Computed values

Crystal, Symmetry, Method, Colour parameter L*, CIELAB a*, CIELAB b*, Metric chroma C*ab
Zr2Rh5In, Pbam, r²SCAN, 80, 0.00, -1, 1
AlCu4LaSc2, "R-3m, rhombohedral", r²SCAN, 79, 4, 17, 17
Ag2PtSc3, "Cmmm, orthorhombic", r²SCAN, 70, 10, 15, 18
Sc2TiInC, P4/mmm, r²SCAN, 77, -3, 0.00, 3
BiGa2Pt3, "Cmcm, orthorhombic", r²SCAN, 81, 1, 4, 4
AlAu4La, "Cmmm, orthorhombic", r²SCAN, 81, -1, 22, 22
Ga2GeSrZn, "Imm2, orthorhombic", r²SCAN, 80, -2, -3, 4
SrNi2Al9, I41/amd, r²SCAN, 85, 0.00, 4, 4
Sr3Au2As4, C2/m, r²SCAN+rVV10, 71, 3, 0.00, 3
CScSnZr, "P-3m1, trigonal", r²SCAN, 78, -4, 8, 8
Zr5Co2Au2, Cmce, r²SCAN, 79, 2, 0.00, 2
ScCrZn4, F-43m, r²SCAN, 82, 0.00, 10, 10